DFT results

- Pb₄Sn₂STe₅ (P3m1): hybrid DFT (HSE06) calculated band gap 0.62 eV
- glassy Ta₀.₂₈₅₇O₀.₇₁₄₃, substitutional Br on the O site (Br(O)), mean over sites: hybrid DFT (HSE06) (remark: this method missed its lab check; a learned potential made the glass) vertical trap level above the valence band edge for q = 0 → +1 3.36 eV, vertical transition level (0 → +1), depth below the conduction band minimum 1.53 eV
- Ta2MnFe (P4/mmm): DFT (r2SCAN) compression modulus 235 GPa
- AgCuAl₂Se₄ (I-42m): HSE06 with spin–orbit coupling undoped thermopower at 900 K with ∇T along a -679 uV/K, undoped c-axis Seebeck coefficient at 900 K -656 uV/K